Compound; Space group; Functional; Result
C₁₀H₁₈O₄; P1̄; r²SCAN+rVV10; "shortest C–H distance 1.09 Å; shortest C–O distance 1.21 Å"
BaPtAuSb2; P21/m; r²SCAN+rVV10; "shortest Pt–Sb distance 2.66 Å; shortest Au–Sb distance 2.83 Å; shortest Ba–Au distance 3.46 Å"
FeRh6Pd; P4/mmm; DFT-r2SCAN; "shortest Fe–Rh distance 2.66 Å; dNN(Rh–Rh) 2.66 Å; shortest Rh–Pd distance 2.69 Å"
vanadium disulfide; P6₃mc; r²SCAN+rVV10; shortest V–S distance 2.35 Å